Calculated properties

Formula & Symmetry & System & Method & Substitution energy [eV] \\
\hline
NbSe₂Br₂ & C2/m, no. 12 & phosphorus dopant on a selenium site (site 1 of 2), 1 in every 20 substituted & rVV10 & 0.54 \\